First-principles data

Formula & Space group & Theory & me* [m0] \\
\hline
RhSbO₄ & Imma & r2SCAN & 0.85 \\
C₇H₁₃ClOPdS & P1̄ & r²SCAN+rVV10 & 6.20 \\
GaScN₂ & Pmc2₁ & PBEsol & 0.31 \\
C14H12MnN2O6 & P21/c & r²SCAN+rVV10 & 10.00 \\
InBO₂ & P4₁ & r2SCAN & 0.98 \\
Zn₃MgS₃Te & P3m1 & MS-B86bl & 0.20 \\
CrSr₅N₅ & C2/m & r2SCAN & 0.89 \\
YAg₂NaCl₆ & R3 & optB88-vdW & 0.43 \\
RbCs₂I₃ & P3̄m1 & r²SCAN+rVV10 & 0.35 \\